Calculated properties

Within r2SCAN, Ir6ScSi4 in #187 is found to have an absorption cross section per particle volume (C_abs/V) for a small sphere immersed in water, 400 to 700 nm of 12 μm²/μm³ and an absorption cross section per particle volume (C_abs/V) for a small sphere immersed in water, 700 to 1350 nm of 4.4 μm²/μm³.

Within r2SCAN+rVV10 with HSE06 band edges, a carbon substitutional on arsenic in Ca8AsP3I4 in #166 is found to have an emission FWHM at 300 K for electron capture in charge state 0 of 0.37 eV.